First-principles data

Calculations on AsInPtRh in Pmc2_1 with a learned potential, on a structure that the potential relaxed and DFT didn't yield a MLIP-relaxed volume (no DFT relaxation) of 17.35 A^3/atom, a ΔE_f with both energy and relaxation from an ML potential instead of DFT of -0.434 eV per atom and a ΔE_MLIP vs. competing phases (MLIP-relaxed, not DFT-relaxed) of 107 meV per atom. Calculations on ScNiSi3 in Cmmm with r2SCAN yield a reflectivity at 450 nm of 51 %, a reflectivity at 550 nm of 52 %, a reflectivity at 633 nm of 52 % and a reflectivity at 650 nm of 52 %. Calculations on BiMg2ScO6 in R3 with r2SCAN (remark: signs depend on the cell's orientation) yield a SHG tensor component d33 of 10.6 pm/V, a SHG tensor component d22 of -8.02 pm/V, a SHG tensor component d31 of -3.18 pm/V and a SHG tensor component d11 of 2.76 pm/V. Calculations on a Mg-on-Cu substitution in stannite copper zinc silicon sulfide (at the chemical potential limit most favorable to the defect) with r2SCAN with HSE06 band edges (remark: further charges may be stable) yield a formation energy at the VBM for charge state +1 of -0.12 eV and a formation energy at the VBM for charge state -1 of 4.88 eV. With r2SCAN, we obtain for Bi2O7Te2 in C2/m a m_e* (31° from c*) of 0.50 m_e, an effective electron mass at 31° to the a direction of 0.87 m_e and a conduction-band effective mass along b of 1.2 m_e. Calculations on a self-trapped hole in BaP10 in Cmc21 with r2SCAN (remark: no self-trapped carrier was found) yield a trapping energy E_trap of 0.00 eV. With r2SCAN, we obtain for Mg2Pt3Ge2 in R3m a wavelength at the reflectance minimum of 420 nm and a reflectivity at the dip of 39 %. Calculations on Ca2Ge4La in Immm with r2SCAN yield a formation enthalpy of -0.7 eV per atom. Calculations on CsInS2 in R-3m with r2SCAN (remark: without LO-TO splitting) yield a highest optical phonon frequency at Γ of 285 1/cm. With r2SCAN, we obtain for T-Al18Mg3Mn2 a volume per atom of 16 A^3/atom. With r2SCAN, we obtain for CdMgS4Zn2 in I-42m a r2SCAN-BTE κ_l ∥ a at 300 K of 11.44 W m⁻¹ K⁻¹, a r2SCAN lattice thermal conductivity κ_L in the b direction at 300 K from the phonon Boltzmann equation of 11.44 W m⁻¹ K⁻¹, a κ_L,c(300 K) from DFT (r2SCAN) + phonon BTE of 10.19 W m⁻¹ K⁻¹, a cutoff MFP giving half of the total lattice thermal conductivity at 300 K by the BTE with the r2SCAN meta-GGA of 210.7 nm, a direction-averaged phonon thermal conductivity of the isotopically pure crystal at 300 K from the Boltzmann transport equation with r2SCAN of 11.43 W m⁻¹ K⁻¹ and a four-phonon contribution to the total scattering rate of heat-carrying phonons at 300 K (BTE, r2SCAN) of 12.9 %. Calculations on LiY4Al3 in Im-3m with r2SCAN yield a shear modulus μ of 42 GPa and a Young's modulus of elasticity of 103 GPa.